Compound; Space group; Functional; Result
InGaPSb; P3m1; HSE06; volume of the unit cell (4 atoms) 108.9 Å³
triclinic IrSbTe4; P-1; r²SCAN+rVV10; "volume of the unit cell 353.5 Å³; number of atoms in the cell 12"
cubic VF3; Pm-3m; OFR2; volume of the unit cell (4 atoms) 56.44 Å³
cubic Al4AsBi3; P-43m; OFR2; "volume of the unit cell (Z = 1) 233.3 Å³; volume per atom 29.16 Å³"
orthorhombic TlCuMn2Te3; Amm2; r²SCAN+rVV10; "volume of the unit cell (14 atoms) 378.1 Å³; volume per atom 27.01 Å³"
ZrTiSi4; F222; GGA-PBEsol; "volume of the unit cell 361.6 Å³; number of formula units Z 4; volume per atom 15.07 Å³"
orthorhombic HfO2; Pnma; r²SCAN; "volume of the unit cell 140.3 Å³; number of atoms in the cell 12"
orthorhombic InGaGeTe; Pmma; r²SCAN+rVV10; volume of the unit cell (Z = 2) 235.8 Å³
rhombohedral Cs8HBr4Cl3; R-3m; r²SCAN+rVV10; "volume of the unit cell (hexagonal axes) 2076 Å³; number of formula units Z 3"
monoclinic FrRbK2Cl4; P2/m; M06-SX; "volume of the unit cell 289.2 Å³; number of formula units Z 1"
monoclinic Mo3Hf2Ta3C8; P2/m; MACE-MPA-0 (machine-learned potential); "volume of the unit cell 178.7 Å³; number of atoms in the cell 16"
LaMoO4Br; Pc; r²SCAN; "volume of the unit cell 468.4 Å³; number of atoms in the cell 28; volume per atom 16.73 Å³"
trigonal BaInSnH; P3m1; GGA-PBEsol; "volume of the unit cell 101.7 Å³; number of formula units Z 1; volume per atom 25.43 Å³"
orthorhombic AlBO3; Pna2_1; r²SCAN; volume of the unit cell (Z = 4) 163.0 Å³
hexagonal Y2Co2I; P-6m2; r²SCAN; "volume of the unit cell 117.5 Å³; number of formula units Z 1"
rhombohedral Ag2SrSnCl6; R3; PET-MAD-S 1.6 (machine-learned potential); volume of the unit cell (hexagonal axes, 30 atoms) 833.8 Å³
trigonal YScAu2Ga2; P-3m1; GGA-PBEsol; volume of the unit cell (6 atoms) 114.3 Å³
cubic NbNSe; P2_13; r²SCANh; "volume of the unit cell 182.0 Å³; number of atoms in the cell 12"
2H-MoTe2; P6_3/mmc; r²SCAN+rVV10+SOC; "volume of the unit cell 154.1 Å³; number of formula units Z 2; volume per atom 25.68 Å³"
rhombohedral Ga5N2PAs2; R3m; r²SCAN; "volume of the unit cell (hexagonal axes) 523.4 Å³; number of atoms in the cell 30; volume per atom 17.45 Å³"
trigonal ZrSSe; P3m1; rev-vdW-DF2; volume of the unit cell (3 atoms) 71.29 Å³
tetragonal GeO2; P4_32_12; GGA-PBE; volume of the unit cell (Z = 4) 189.3 Å³
orthorhombic TiNiSi3; Cmmm; r²SCAN; "volume of the unit cell 282.8 Å³; number of formula units Z 4"
rhombohedral Ta2W5; R-3m; GGA-PBEsol; "volume of the unit cell (hexagonal axes) 338.7 Å³; number of formula units Z 3; volume per atom 16.13 Å³"
tetragonal PtTe3; P4/mmm; PET-OMAD-S (machine-learned potential); "volume of the unit cell 100.5 Å³; number of atoms in the cell 4"
monoclinic MgGeO3; C2/m; SevenNet-0 (machine-learned potential); volume of the unit cell (Z = 4) 225.8 Å³
ZnIn3AsS4; P1; HISS; volume of the unit cell (9 atoms) 230.1 Å³
tetragonal Si3Ge; P-4m2; GGA-PBEsol; "volume of the unit cell 83.06 Å³; number of atoms in the cell 4"
tetragonal PbO; I4/mmm; rev-vdW-DF2; "volume of the unit cell 218.8 Å³; number of atoms in the cell 8; volume per atom 27.35 Å³"
marcasite-type OsSb2; -; GGA-PBE; volume of the unit cell (Z = 2) 132.4 Å³
Fe7NiN2; P4mm; r²SCAN; "volume of the unit cell 106.7 Å³; number of atoms in the cell 10"
hexagonal CoCu7; P-6m2; r²SCAN; volume of the unit cell (8 atoms) 99.79 Å³